First-principles data

the RPA on formation and cohesion (on r2SCAN's orbitals) predicts that NiAs-type RhBi has a RPA atomization energy per atom of 4.30 eV atom⁻¹ and a random-phase-approximation (RPA) formation energy of -0.22 eV atom⁻¹.

the RPA on formation and cohesion (on r2SCAN's orbitals) gives alpha-aluminium sulfide a RPA atomization energy per atom of 4.27 eV atom⁻¹ and a random-phase-approximation (RPA) formation energy of -1.34 eV atom⁻¹. As measured, it has a cohesive energy of 4.59 eV per atom (heats of formation) and a formation enthalpy of -724 kJ/mol (single crystal, 298 K).

the RPA on formation and cohesion (on r2SCAN's orbitals) predicts that yttria (Y2O3) (R-3c) has a RPA atomization energy per atom of 7.05 eV atom⁻¹ and a random-phase-approximation (RPA) formation energy of -3.87 eV atom⁻¹. Experiment gives Y2O3 (Ia-3) a cohesive energy of 7.257 eV per atom (heats of formation). Experiment gives Y2O3 (cubic, Ia-3) a formation enthalpy of -1905 kJ/mol, or -3.949 eV/atom (298 K).